According to DFT-HSE06, Ag4Au (#87) (under an applied pressure of 10 GPa) (remark: without LO-TO splitting) has a maximum zone-center phonon frequency (no LO-TO splitting) of 175 cm⁻¹.

At the PET-OMat-S (machine-learned potential) level, Zn2La3Ba (#99) (remark: without LO-TO splitting) shows a maximum zone-center phonon frequency (no LO-TO splitting) of 117 cm⁻¹.